- half-Heusler TiNiSb: DFT-r2SCAN density of states at the Fermi level with spin-orbit coupling 0.74 per eV per atom
- film of MgAu(110) on BaSi$_{2}$O$_{5}$(100), coincidence cell 2: r2SCAN+rVV10 (remark: this method failed a lab check: work of separation) work per unit area to separate the interface into two free surfaces 0.650 J/m^2
- ErCo2B2 [I4/mmm]: DFT-r2SCAN electric field gradient V$_{zz}$ at Co 1.27 ×10²¹ V/m², η$_{Q}$(Co) 0.00, magnitude of the Co quadrupole coupling constant 12.9 MHz, highest ν$_{NQR}$(Co) 2.77 MHz, electric field gradient V$_{zz}$ at B 1.01 ×10²¹ V/m², η$_{Q}$(B) 0.00
- Zn$_{4}$B$_{6}$O$_{12}$Te [I$\bar{4}$3m]: DFT-r2SCAN specific heat capacity at constant volume c$_{V}$ (T = 298 K) 0.517 J/g·K
- breyite (calcium metasilicate): Boltzmann equation in r2SCAN proportion of κ$_{L}$ due to wave-like phonon tunnelling at room temperature (Boltzmann equation, r2SCAN) 17.04 %, lattice thermal conductivity anisotropy κ$_{max}$/κ$_{min}$ at room temperature (r2SCAN) 1.57, lowest directional κ$_{L}$ at room temperature (r2SCAN) 2.31 W/mK, average frequency-normalised phonon broadening at room temperature at the r2SCAN level 2.0 %, direction-averaged lattice contribution to the thermal conductivity at room temperature from Boltzmann transport theory at the r2SCAN level 2.91 W/mK; vs measured: thermal conductivity 2.6 W/(m K) (wollastonite, ceramic)
- NbP [I41md]: DFT-r2SCAN volumetric mass density 6.44 g cm⁻³, energy relative to competing phases -166 meV per atom, cohesion energy 6.02 eV per atom, density of states at the Fermi level 0.05 per eV per atom; vs measured: density 6.54 g/cm³ (tetragonal, theoretical density)
- Ca$_{3}$CdO$_{4}$ [Cmmm]: DFT-HSE06 theoretical VBM–CBM gap 4.2 eV
- Ba$_{3}$SiO$_{5}$ (tribarium silicate) [P$\bar{4}$3m], Bi$_{\mathrm{Si}}$ defect, on 1 of 4 sublattice sites: DFT-HSE06 theoretical largest energy gap near the Fermi level 1.949 eV, theoretical energy gap between occupied and unoccupied states 1.643 eV, cell spin magnetic moment 1 Bohr magnetons, maximum site-projected spin moment 0.198 Bohr magnetons